DFT results

[r2SCAN] SrAg5Bi3 (P-3): ΔH_f = -0.15 eV/atom
[r2SCAN] Sc4AuZnGa2 (R-3m): ΔH_f = -0.65 eV/atom
[r2SCAN] FePd15Cu4 (P4/mmm): ΔH_f = -0.08 eV/atom
[r2SCAN] SrZrNSF (Amm2): ΔH_f = -2.71 eV/atom